DFT results

| formula | space group | theory | result |
|---|---|---|---|
| SnRhMnTi | No. 216 | HISS | volume of the conventional unit cell (Z = 4) 232.1 Å³; volume per atom 14.51 Å³ |
| Co₃Ta | No. 166 | GGA-PBEsol | volume of the conventional unit cell (hexagonal axes, Z = 9) 415.0 Å³ |